Calculated properties

TiCoNiCu (space group Pmmm, #47) | r²SCAN | elastic stiffness constant C11 280 GPa | elastic stiffness constant C12 180 GPa | elastic stiffness constant C13 160 GPa | elastic stiffness constant C22 298 GPa | elastic stiffness constant C23 135 GPa | elastic stiffness constant C33 310 GPa
Y4Ru2CuZn (space group R-3m, #166) | r²SCAN | volume 20.4 Å³ per atom
CdZn3Se4 (space group P-43m), at 300 K | r²SCAN | wavenumber below which vibrational modes carry 50% of the heat current 35 1/cm | wavenumber below which vibrational modes carry 90% of the heat current 95 1/cm
Ag2MgTeS4 (space group Imma, #74) | r²SCAN | reflectance at 450 nm 56 % | reflectance at 550 nm 50 % | reflectance at 633 nm 48 % | reflectance at 650 nm 49 %